formula	space group	method	result	measured
intermetallic K2MgBi6	P-3m1	DFT-r2SCAN	mass per unit volume 7.40 g/cm3; cohesive energy per atom 2.11 eV/atom; N(E_F) 0.555 per eV per atom	-
Tc2Al2Ge	P3m1	DFT-r2SCAN	mass per unit volume 6.63 g/cm3; cohesive energy per atom 4.83 eV/atom; N(E_F) 0.581 per eV per atom	-
TlBr	P63/mmc	DFT-PBE	mass per unit volume 4.96 g/cm3; E_hull (compound itself excluded from the hull) 31 meV/atom; cohesive energy per atom 2.54 eV/atom	TlBr (CsCl type, Pm-3m): density 7.56 g/cm³; TlBr (Pm-3m): cohesive energy 111.5 kcal/mol, or 2.418 eV per atom
MnFe4F15 (manganese iron fluoride)	C2/c	r2SCAN+U	mass per unit volume 3.70 g/cm3; E_hull (compound itself excluded from the hull) 9 meV/atom	-